According to r²SCAN+U, MnV4O12 (space group P1) has a distance between the nearest vanadium and oxygen atoms of 1.60 Å and a distance between the nearest manganese and oxygen atoms of 1.82 Å.

At the HSE06 hybrid DFT level, Pd2Cu3 (space group C2/m) shows a cell volume per atom of 13 A^3/atom.

At the HSE06 + SOC level, Zn0.4375Mg0.5625Se0.3125Te0.6875/InAs0.25P0.4375Sb0.3125 on GaSb(110) shows a ΔEv (first layer relative to the second layer) of -0.827 eV and a computed bandgap of the first layer of 2.307 eV.

At the r2SCAN meta-GGA level, Ba₃SrMg₂Si₄O₁₄ (space group No. 8) shows a root-mean-square displacement of Ba along one axis at 298 K of 0.085 Å, a root-mean-square displacement of Sr along one axis at 298 K of 0.088 Å, a root-mean-square displacement of Mg along one axis at 298 K of 0.079 Å, a root-mean-square displacement of Si along one axis at 298 K of 0.071 Å and a root-mean-square displacement of O along one axis at 298 K of 0.094 Å.

According to r2SCAN meta-GGA, V17S32 (space group P1) has a site magnetic moment (max.) of 1.72 μB, a volume magnetization μ0M of 0.27 T and a min(E_non-FM) − EFM of 7 meV per magnetic atom.

At the r²SCAN+rVV10 level, Ba₆SbP₃ (space group No. 11) (at 300 K) shows a phonon frequency below which 50% of the heat is carried for a grain size of 100 nm of 38 cm⁻¹ and a phonon frequency below which 90% of the heat is carried for a grain size of 100 nm of 82 cm⁻¹.

According to MACE-MPA-0 (a learned potential that was trained on PBE), at its own relaxed structure and not DFT's, HoRh (space group No. 221) has a formation enthalpy of -0.9 eV per atom. Experimentally, HoRh (Pm-3m) has a formation enthalpy of -174 kJ/mol, or -0.904 eV/atom (298 K, high temperature calorimetry).

At the r2SCAN meta-GGA level, NdRu₂P₂(103) surface (space group No. 139) (Ru termination above P) shows a surface energy γ of 1.4 J m⁻².

According to r2SCAN meta-GGA, Sc₃Mg₄Al(011) surface (space group No. 71) (Mg termination above Sc and Mg and, on the other side, Mg termination above Sc and Al) has an average surface energy of the two slab faces of 1.07 J m⁻² and an average isotropic surface stress (positive = tensile) of 1.1 N/m.

According to r2SCAN meta-GGA, MgVN₂(110) surface (space group No. 13) (N termination above Mg, from the bulk band edges) has a surface electron affinity (EA) of 3.8 eV.

According to r²SCAN with HSE06 band edges, Si on Al's site in ZnAl10O16 (space group R3m) (site 3a at 0 0 0.31) (remark: further charges may be stable) has an unpaired-electron count n_unp at a net charge of +1 of 0.00 and an unpaired-electron count n_unp at a net charge of 0 of 1.

According to MACE-MPA-0 (machine-learned potential), PdPt₅B₂ (space group No. 71) has a B0 of 223 GPa.

According to r2SCAN meta-GGA, CaYPd₂ (space group No. 123) has a B0 of 79 GPa.

At the r²SCAN+U level, Sr2CoScO5 (space group P21) shows a size of the Sc NMR quadrupolar coupling CQ of 17.2 MHz and a Sc NQR frequency ν_NQR (highest line) of 3.66 MHz.

According to r²SCAN with HSE06 band edges, Ta on Bi's site in BiTaO4 (space group Pnna) has a (-/2-) charge transition level above the VBM of 3.69 eV and a (-/2-) charge transition level below the CBM of 0.76 eV.

According to HSE06 hybrid DFT, barium oxide(101̄0) surface (space group No. 194) (3.9 Å film) has a surface energy γ of 0.4 J m⁻².

At the r2SCAN meta-GGA level, V₃W₃Al₂ (space group No. 25) shows a volume magnetization μ0M of 0.069 T and a spin polarization ratio at the Fermi level of -25 %.

At the r²SCAN+rVV10 level, TiSn₃S₄Se₄ (space group No. 6) (+3% uniaxial strain along [010]) shows a longest center-to-vertex distance in the Ti coordination polyhedron of 2.665 Å and a ⟨ε⊥⟩ of -0.831 %.

According to HSE06 hybrid DFT, YFe₄Si₂(100) surface (space group No. 136) (3.5 Å film) (remark: doubtful: it includes the strain energy of another functional's geometry) has a surface energy γ of 1.9 J m⁻².

At the r2SCAN meta-GGA level, NdRh₃C(110) surface (space group No. 221) (a half layer of Rh termination above NdRhC) shows an outward relaxation of surface Rh atoms relative to the slab center of -0.25 Å.

At the HSE03 level, TaRuCoGa (space group No. 111) (remark: doubtful: it includes the strain energy of another functional's geometry) shows a ΔE relative to the F4̄3m configuration of -19.03 meV per atom.

According to HSE06 + SOC, n-type carriers in AgHg₂AlTe₄ (space group No. 121) has a Seebeck coefficient (1e+18 cm⁻³ doping, 300 K) of -171 μV/K and a Seebeck coefficient (1e+19 cm⁻³ doping, 300 K) of -54 μV/K.

At the r2SCAN meta-GGA level, Sc3FeB7 (space group Cmcm) shows a Fermi-level DOS projected onto Sc 3d orbitals (per eV per Sc atom) of 0.48, a Fermi-level DOS projected onto Fe 3d orbitals (per eV per Fe atom) of 0.61 and a Fermi-level DOS projected onto B 2p orbitals (per eV per B atom) of 0.069.

At the r²SCAN+rVV10 level, Sr(111) on Al-ended AlB2(0001) (aluminium diboride structure) (remark: this method failed its lab check) shows a separation work of 1.74 J m⁻² and a θc of 0 deg.

At the r²SCAN+rVV10 with HSE06 band edges level, the tetragonal PbClF(001)/tetragonal LaSF(001) heterojunction, coincidence cell 2 shows a ΔEv (film relative to the substrate) of -1.40 eV and a ΔEc (film relative to the substrate) of 0.529 eV.

At the r2SCAN meta-GGA level, AgScTiS₄ (space group No. 74) shows a F_vib(50 K) of 38 meV per atom, a F_vib(100 K) of 35 meV per atom, a F_vib(200 K) of 18 meV per atom, a F_vib(298 K) of -8 meV per atom, a F_vib(600 K) of -130 meV per atom and a F_vib(1000 K) of -351 meV per atom.

According to r2SCAN meta-GGA, WMnB(100) surface (space group No. 62) (B termination above Mn) has a direction-averaged surface stress (tensile positive) of 4.0 N/m.

According to r2SCAN meta-GGA, Ca₂Ag₅(120) surface (space group No. 72) has a surface energy γ of 0.8 J m⁻².

At the r2SCAN meta-GGA level, HfIr₃Ga₂ (space group No. 123) shows a Hf quadrupolar asymmetry parameter ηQ of 0.00, a gallium electric field gradient (Vzz) of -1.07 ×10²¹ V/m² and a Ga quadrupolar asymmetry parameter ηQ of 0.00.

At the r2SCAN meta-GGA level, SrRu₂Al₁₀ (space group No. 63) shows a C11 of 215 GPa, a C12 of 54.1 GPa, a C13 of 60.7 GPa, a C22 of 243 GPa, a C23 of 57.0 GPa and a C33 of 203 GPa.

According to HSE06 hybrid DFT, an Al atom occupying a Ge lattice site in alpha-PbO2-type germanium dioxide (remark: further charges may be stable) has a (0/-) charge transition level above the VBM of 0.81 eV and a (0/-) charge transition level below the CBM of 3.16 eV.

According to r²SCAN+U, CoCr(PO4)2 (space group P21/m) has a B0 of 77 GPa.